Compound  Symmetry  Theory  Result
Zr3Ni4Ge2  P-62m  r²SCAN  energy above hull 68 meV/atom; cohesive energy 5.48 eV/atom; states at Fermi level 0.77 per eV per atom; unenhanced Sommerfeld coefficient 16.29 mJ/(mol K²); density 7.94 g/cm³
Fe3Ni  I4/mmm  r²SCAN  energy above hull 61 meV/atom; cohesive energy 4.67 eV/atom; states at Fermi level 0.51 per eV per atom; unenhanced Sommerfeld coefficient 4.80 mJ/(mol K²); density 8.04 g/cm³
BaRhPdSi2  I-4m2  r²SCAN  energy above hull 95 meV/atom; cohesive energy 4.95 eV/atom; states at Fermi level 0.64 per eV per atom; unenhanced Sommerfeld coefficient 7.55 mJ/(mol K²); density 6.30 g/cm³
Sc2Ga3  Fdd2  r²SCAN  energy above hull 19 meV/atom; cohesive energy 3.96 eV/atom; states at Fermi level 0.65 per eV per atom; unenhanced Sommerfeld coefficient 7.60 mJ/(mol K²); density 5.43 g/cm³
Mg5PdPt6  Immm  r²SCAN  energy above hull 2 meV/atom; cohesive energy 4.69 eV/atom; states at Fermi level 0.31 per eV per atom; unenhanced Sommerfeld coefficient 8.9 mJ/(mol K²); density 12.58 g/cm³; formation energy with spin-orbit coupling -0.764 eV/atom
La6BiSe3S2  C2/m  r²SCAN+rVV10  energy above hull 48 meV/atom; cohesive energy 5.65 eV/atom; states at Fermi level 0.55 per eV per atom; unenhanced Sommerfeld coefficient 15.5 mJ/(mol K²); density 6.52 g/cm³; formation energy with spin-orbit coupling -2.129 eV/atom
In3ZrSe6  P21/m  r²SCAN+rVV10  energy above hull 100 meV/atom; cohesive energy 3.85 eV/atom; states at Fermi level 0.22 per eV per atom; unenhanced Sommerfeld coefficient 5.3 mJ/(mol K²); density 5.74 g/cm³
VNiGa2  P4/mmm  r²SCAN  energy above hull 85 meV/atom; cohesive energy 4.04 eV/atom; states at Fermi level 0.52 per eV per atom; unenhanced Sommerfeld coefficient 4.92 mJ/(mol K²); density 7.97 g/cm³
BaSr2CaIn4  R-3m  r²SCAN  energy above hull 55 meV/atom; cohesive energy 2.68 eV/atom; states at Fermi level 0.50 per eV per atom; unenhanced Sommerfeld coefficient 9.52 mJ/(mol K²); density 5.03 g/cm³
La3O2N  Pnma  r²SCAN  energy above hull 13 meV/atom; cohesive energy 6.31 eV/atom; states at Fermi level 0.34 per eV per atom; unenhanced Sommerfeld coefficient 4.74 mJ/(mol K²); density 7.30 g/cm³
SrCa3Zn  Cm  r²SCAN  energy above hull 19 meV/atom; cohesive energy 1.99 eV/atom; states at Fermi level 0.71 per eV per atom; unenhanced Sommerfeld coefficient 8.35 mJ/(mol K²); density 2.36 g/cm³
Sr2Au6Sn  Fm-3m  r²SCAN  energy above hull 38 meV/atom; cohesive energy 3.60 eV/atom; states at Fermi level 0.36 per eV per atom; unenhanced Sommerfeld coefficient 7.65 mJ/(mol K²); density 11.43 g/cm³; formation energy with spin-orbit coupling -0.548 eV/atom
Ba6P3O  Cmc21  r²SCAN+rVV10  energy above hull 58 meV/atom; cohesive energy 4.15 eV/atom; states at Fermi level 0.24 per eV per atom; unenhanced Sommerfeld coefficient 5.7 mJ/(mol K²); density 4.29 g/cm³
Ti4In3  P6/mmm  r²SCAN  energy above hull 170 meV/atom; cohesive energy 3.78 eV/atom; states at Fermi level 0.45 per eV per atom; unenhanced Sommerfeld coefficient 7.35 mJ/(mol K²); density 6.66 g/cm³
TiAg4Zn5  P4/mmm  r²SCAN  energy above hull 40 meV/atom; cohesive energy 2.43 eV/atom; states at Fermi level 0.30 per eV per atom; unenhanced Sommerfeld coefficient 7.1 mJ/(mol K²); density 8.63 g/cm³
La8NiAu2  C2/m  r²SCAN  energy above hull 34 meV/atom; cohesive energy 4.28 eV/atom; states at Fermi level 0.88 per eV per atom; unenhanced Sommerfeld coefficient 22.9 mJ/(mol K²); density 7.86 g/cm³; formation energy with spin-orbit coupling -0.386 eV/atom